{"compound": "Ti2WRe", "space_group": "Fm-3m", "method": "r²SCAN", "magnetic moment [μB per formula unit]": 0.00}
{"compound": "Mn₂SiN₃", "space_group": "Cc", "method": "r²SCAN", "magnetic moment [μB per formula unit]": 0.2}
{"compound": "RbNaTe", "space_group": "P6̄2m", "method": "r²SCAN+rVV10", "magnetic moment [μB per formula unit]": 0.00}
{"compound": "Cs2LaCeSe4", "space_group": "P-3m1", "method": "r²SCAN+rVV10", "magnetic moment [μB per formula unit]": 0.00}
{"compound": "Hf3GaC", "space_group": "Cmcm", "method": "r²SCAN", "magnetic moment [μB per formula unit]": 0.00}
{"compound": "Mn2PAsS6", "space_group": "Cm", "method": "r²SCAN", "remark": "another spin order may be lower", "magnetic moment [μB per formula unit]": 8.0}
{"compound": "Nb₅Mo₄Fe", "space_group": "P4/mmm", "method": "MS-PBEl", "magnetic moment [μB per formula unit]": 0.81}
{"compound": "LiCo(SO₄)(OH)", "space_group": "P2₁/c", "method": "r²SCAN+U", "magnetic moment [μB per formula unit]": 0.00}
{"compound": "Th3Cd2C", "space_group": "P4132", "method": "PBEsol", "magnetic moment [μB per formula unit]": 0.00}
{"compound": "Fe₂OI₂", "space_group": "I4/mmm", "method": "r²SCAN", "magnetic moment [μB per formula unit]": 0.00}
{"compound": "Ti₃VO₈", "space_group": "C222", "method": "r²SCAN", "magnetic moment [μB per formula unit]": 1.00}
{"compound": "V2CrMnSi", "space_group": "P212121", "method": "r²SCAN", "magnetic moment [μB per formula unit]": 0.00}
{"compound": "Mn₃Ir", "space_group": "I4/mmm", "method": "vdW-DF2", "remark": "other calculations of this phase find no net moment", "magnetic moment [μB per formula unit]": 1.32}
{"compound": "Fe₂Pt₅Ni₂Si", "space_group": "P4/mmm", "method": "LDA", "remark": "another spin order may be lower", "magnetic moment [μB per formula unit]": 7.97}
{"compound": "Mn₂FeO₃", "space_group": "Cmcm", "method": "r²SCAN+U", "magnetic moment [μB per formula unit]": 0.00}
{"compound": "Sc2TiInC", "space_group": "P4/mmm", "method": "r²SCAN", "magnetic moment [μB per formula unit]": 0.00}
{"compound": "K3OBr", "space_group": "P63/mmc", "method": "vdW-DF-cx", "magnetic moment [μB per formula unit]": 0.00}
{"compound": "Ti2NbPd", "space_group": "Fm-3m", "method": "r²SCAN", "remark": "the magnetic order is undecided", "magnetic moment [μB per formula unit]": 0.18}
{"compound": "VGeO₄", "space_group": "I4₁md", "method": "SCAN", "remark": "other calculations of this phase find no net moment", "magnetic moment [μB per formula unit]": 1.00}
{"compound": "LiI·H₂O", "space_group": "Pmma", "method": "r²SCAN+rVV10", "magnetic moment [μB per formula unit]": 0.00}
{"compound": "CaLaB2N2", "space_group": "Amm2", "method": "r²SCAN", "magnetic moment [μB per formula unit]": 0.00}
{"compound": "Ag₃CeBi₂", "space_group": "P3̄m1", "method": "HISS", "remark": "another spin order may be lower", "magnetic moment [μB per formula unit]": 1.00}
{"compound": "Pb₅O₃(CO₃)₂", "space_group": "P2₁/c", "method": "r²SCAN+rVV10", "magnetic moment [μB per formula unit]": 0.00}
{"compound": "Sr2LaIrO6", "space_group": "R-3", "method": "r²SCAN", "magnetic moment [μB per formula unit]": 2.0}